Within r²SCAN+U, Li<sub>4</sub>Ni<sub>3</sub>Ti<sub>3</sub>Sb<sub>2</sub>O<sub>16</sub> in C2/m, #12 is found to have a G-modulus of 68 GPa and an E-modulus of 173 GPa. Within r2SCAN meta-GGA, SnV<sub>3</sub>S<sub>6</sub> in P6<sub>3</sub>/mcm, #193 is found to have a G-modulus of 39.9 GPa, an E-modulus of 95.9 GPa, a ν of 0.20, a mass density of 3.90 g/cm3, an incompressibility K of 52.5 GPa and a universal elastic anisotropy (A<sub>U</sub>) of 0.48. Within r2SCAN meta-GGA, La<sub>2</sub>Rh<sub>2</sub>AuSi<sub>3</sub> in Amm2, #38 is found to have a G-modulus of 67.5 GPa, an E-modulus of 172 GPa, a ν of 0.27, a mass density of 8.15 g/cm3, an incompressibility K of 125 GPa and a universal elastic anisotropy (A<sub>U</sub>) of 0.19. ScSbS3 in Pnma was studied in r²SCAN+rVV10, where its G-modulus equals 24 GPa and its E-modulus equals 59 GPa. Ag<sub>2</sub>InGaO<sub>4</sub> in P-3m1, #164 was studied in r2SCAN meta-GGA, where its G-modulus equals 35 GPa and its E-modulus equals 98 GPa. Within r²SCAN+rVV10, Ba<sub>2</sub>IrZnN in P4/mmm, #123 is found to have a G-modulus of 32.3 GPa, an E-modulus of 83.4 GPa, a ν of 0.29, a mass density of 7.28 g/cm3, an incompressibility K of 58.4 GPa and a universal elastic anisotropy (A<sub>U</sub>) of 3.9. cubic perovskite RbMgF3 in Pm-3m was studied in r2SCAN meta-GGA, where its G-modulus equals 49.7 GPa, its E-modulus equals 123 GPa, its ν equals 0.23, its mass density equals 4.14 g/cm3, its incompressibility K equals 76.7 GPa and its universal elastic anisotropy (A<sub>U</sub>) equals 0.06. Within r2SCAN meta-GGA, Ba6Ru2ON6 in R-3 is found to have a G-modulus of 28.6 GPa, an E-modulus of 73.7 GPa, a ν of 0.29, a mass density of 5.79 g/cm3, an incompressibility K of 56.8 GPa and a universal elastic anisotropy (A<sub>U</sub>) of 0.47. HfTiSi in P4/nmm, #129 was studied in r2SCAN meta-GGA, where its G-modulus equals 80.3 GPa, its E-modulus equals 203 GPa, its ν equals 0.26, its mass density equals 8.19 g/cm3, its incompressibility K equals 143 GPa and its universal elastic anisotropy (A<sub>U</sub>) equals 2.0. Within r²SCAN+rVV10, SrAgSbTe<sub>3</sub> in P2<sub>1</sub>/m, #11 is found to have a G-modulus of 18.6 GPa, an E-modulus of 47.6 GPa, a ν of 0.28, a mass density of 6.17 g/cm3, an incompressibility K of 35.4 GPa and a universal elastic anisotropy (A<sub>U</sub>) of 1.1. Within r2SCAN meta-GGA, Sc<sub>3</sub>S<sub>4</sub> in Cmmm, #65 is found to have a G-modulus of 55.1 GPa, an E-modulus of 134 GPa, a ν of 0.21, a mass density of 3.13 g/cm3, an incompressibility K of 77.3 GPa and a universal elastic anisotropy (A<sub>U</sub>) of 0.28. Within r2SCAN meta-GGA, Pd<sub>5</sub>Pt<sub>6</sub>Zn in Immm, #71 is found to have a G-modulus of 59.5 GPa, an E-modulus of 164 GPa, a ν of 0.38, a mass density of 16.4 g/cm3, an incompressibility K of 223 GPa and a universal elastic anisotropy (A<sub>U</sub>) of 0.75.